Simulation summary

PBEsol run on CoIrTi4 [P4/mmm, tetragonal] (remark: doubtful) finished: magnetic moment = 0.21 μB/formula unit
r²SCAN run on Au5Sr2Zn5 [Pmmm, orthorhombic] finished: magnetic moment per formula unit = 0.00 μB
r²SCAN run on BaNb2O6 [P4/mmm, tetragonal] finished: total spin moment = 0.00 μB/formula unit
r2SCAN+rVV10 run on LaRuF7 [P212121] (remark: the magnetic order is undecided) finished: magnetic moment = 2.00 μB per formula unit
r²SCAN run on Ni3Sn-type AlLa3 [P6_3/mmc, hexagonal] finished: total magnetic moment = 0.00 μB per formula unit
r2SCAN+rVV10 run on B6Se8Sn [P-3m1, trigonal] finished: magnetic moment = 0.00 μB/formula unit
r²SCAN run on Cl6Cs2KMo [Fm-3m, cubic] (remark: other calculations of this phase find no net moment) finished: net moment per formula unit = 3.00 μB
WC run on AgAl2Co4Cu [Cmmm, orthorhombic] (remark: another spin order may be lower) finished: net magnetic moment = 4.26 μB per formula unit